Computed values

Formula & Space group & Case & Method & Remark & Result \\
\hline
BiPS$_4$ & Ibca & on the r2SCAN+rVV10 structure & G0W0 and the Wannier-Mott model, for the lowest exciton, which may be dark or indirect & with the binding by the Wannier–Mott model & calculated optical gap E$_{opt}$ 2.41 eV \\
Ba$_2$ScAsO$_6$ & Fm$\bar{3}$m & - & r2SCAN & - & incompressibility 162 GPa \\
NaSrAg$_2$Te$_4$ & I4mm & - & r²SCAN+rVV10 & - & R at λ = 450 nm 20 %; R at λ = 550 nm 18 %; R at λ = 633 nm 46 %; R at λ = 650 nm 50 % \\
TlAg2CoF8 & P2/m & - & r²SCAN+U shifted to the HSE06 gap & - & long-wavelength refractive index 1.85; optical dielectric constant 3.44; refractive index at a wavelength of 589 nm 2.23; birefringence Δn at long wavelengths 0.413; optical anisotropy Δn (589 nm) 1.001; photon energy hν at the 1 per micron onset of direct absorption 2.28 eV \\
Na$_6$BaHg$_2$ & P4/mmm & - & r2SCAN & - & average Bader volume of Na 26.5 Å^3; average Bader volume of Ba 34.6 Å^3; average Bader volume of Hg 56.8 Å^3 \\
C13H10N2O4 & P21 & - & r²SCAN+rVV10 & - & ΔE$_f$ -0.17 eV atom⁻¹ \\
Fe$_3$Pt$_4$Ni & I4/mmm & - & r2SCAN & - & D(E) averaged from about 0.4 eV below to about 0.4 eV above E$_F$ 0.600 states/eV per atom; spin polarization near the Fermi level -52.32 %; largest local spin magnetic moment μ$_{spin}$ 3.468 Bohr magnetons; element-resolved orbital moment for the most magnetic element 0.065 Bohr magnetons \\
NaHgBi & F-43m & - & r²SCAN+rVV10 & - & calculated fundamental gap including spin–orbit effects 0.00 eV \\
Cs$_2$RbScF$_6$ & Fm$\bar{3}$m & - & r2SCAN & - & mean atoms-in-molecules (AIM) charge on Cs 0.93 e; mean atoms-in-molecules (AIM) charge on Rb 0.90 e; mean atoms-in-molecules (AIM) charge on Sc 2.23 e; mean atoms-in-molecules (AIM) charge on F -0.83 e \\
Cu$_3$S$_4$ & Fd$\bar{3}$m & spin-orbit: if heavy & r2SCAN & - & ω$_{log}$ (r2SCAN, with any SOC correction) 17.5 meV; defect-free London length λ$_L$ calculated with r2SCAN, including the spin-orbit correction if any 62 nm; ξ$_{clean}$ (r²SCAN, incl. spin-orbit coupling correction, if any) 45 nm; spread of the SC gap Δ(k) over the FS (r2SCAN, incl. any SOC correction) 32 %; λ⟨ω²⟩ (r2SCAN, with any SOC correction) 349 meV² \\
BaIr$_2$B$_2$ & I4/mmm & p-type conduction & r²SCAN + SOC & The undoped crystal's own electrons and holes change the coefficient by 10 μV/K or more up to 10²¹ per cm³ at 300 K, up to 10²¹ at 600 K and up to 10²¹ at 900 K, and the second set's often at heavier doping and lower temperature too. Those values hang on the overlap, and on giving electrons and holes the same relaxation time. r2SCAN can close a real gap. HSE06 gives these bands no gap & Seebeck coefficient at 900 K and a carrier concentration of 1e+18 cm⁻³ 10 μV K⁻¹; Seebeck coefficient at 900 K and a carrier concentration of 1e+19 cm⁻³ 10 μV K⁻¹; Seebeck coefficient at 900 K and a carrier concentration of 1e+20 cm⁻³ 11 μV K⁻¹; Seebeck coefficient at 900 K and a carrier concentration of 1e+21 cm⁻³ 13 μV K⁻¹ \\
Ca$_4$GeP$_4$ & P4$_2$/nmc & aluminum replacing germanium (AlGe), in the growth that favours it most & r²SCAN with HSE06 band edges & further charges may be stable & defect formation energy at the valence band maximum (q = +1) 1.12 eV; defect formation energy at the valence band maximum (q = -1) 0.99 eV \\
α-BaZr(PO$_4$)$_2$ & - & p-type conduction & r²SCAN + SOC & - & Seebeck coefficient at 300 K and a carrier concentration of 1e+18 cm⁻³ 723 μV K⁻¹; Seebeck coefficient at 300 K and a carrier concentration of 1e+19 cm⁻³ 524 μV K⁻¹; Seebeck coefficient at 300 K and a carrier concentration of 1e+20 cm⁻³ 326 μV K⁻¹; Seebeck coefficient at 300 K and a carrier concentration of 1e+21 cm⁻³ 133 μV K⁻¹ \\
Ti$_3$Mn$_2$In & P4/mmm & - & r2SCAN & - & main component V$_{zz}$ of the EFG tensor at Mn 2.83 ×10²¹ V/m²; manganese electric field gradient (EFG) asymmetry parameter 0.00; magnitude of the Mn quadrupole coupling constant 22.6 MHz; max. NQR freq. (Mn) 6.78 MHz; main component V$_{zz}$ of the EFG tensor at In -2.57 ×10²¹ V/m²; indium electric field gradient (EFG) asymmetry parameter 0.00 \\
Ag$_3$AuAl & Cm & - & PET-OMAD-S (machine-learned potential) & - & shear sound speed (polycrystalline) 1.312 km s⁻¹; Debye temperature Θ$_D$ from the average sound velocity 174.8 K \\
MnFe$_6$Ge$_6$ & P6/mmm & Fe–Mn antisite pair, charge: 0 & r2SCAN & - & antisite pair formation energy (nearby sites) 0.79 eV \\
CoBTe$_3$ & P$\bar{3}$ & - & r²SCAN+rVV10 & - & ΔE$_f$ 0.03 eV atom⁻¹ \\
Ba$_2$YS$_3$ & - & (010)-cut slab, about 13 Å thick (on the ordered crystal's own axes), with Te for the outermost S & r2SCAN & - & work function 3.23 eV \\
Y2In5Ge & Pmmm & - & r2SCAN & - & R at λ = 450 nm 71 %; R at λ = 550 nm 71 %; R at λ = 633 nm 70 %; R at λ = 650 nm 69 % \\
TaSi$_2$C$_3$ & P3m1 & - & N12 & - & lowest q = 0 optical phonon frequency ν$_{opt}$ (minus sign if imaginary) 81.10 cm⁻¹ \\
Mo(100) [Im$\bar{3}$m] with a ZrO$_2$(100) [Pca2$_1$] overlayer & - & - & r²SCAN+rVV10 & an idealized interface; this method failed its lab check & inverse interface capacitance (electronic and ionic response) -0.3 m²/F; relaxed-ion interfacial contribution to the equivalent oxide thickness -0.1 Å \\
FeCoPt$_3$ & P2$_1$/m & - & r2SCAN & - & ΔE$_f$ -0.22 eV atom⁻¹ \\
Ni$_6$RhPd & P4/mmm & - & r2SCAN & metallic, and in good metals electrons carry most of the heat & K/μ 2.13; longitudinal elastic wave velocity (v$_l$) 5.88 km s⁻¹; transverse acoustic velocity 3.16 km s⁻¹; Debye-averaged speed of sound 3.52 km s⁻¹; Debye temp. 463 K; minimum lattice thermal conductivity κ$_{min}$ 1.3 W m⁻¹ K⁻¹ \\
BaTi$_2$O$_5$ & Pnma & chlorine replacing oxygen (ClO), site 4c at 0.1 0.25 0.92 & DD-RSH-CAM & further charges may be stable & ε(+1/0) − E$_v$ 4.32 eV \\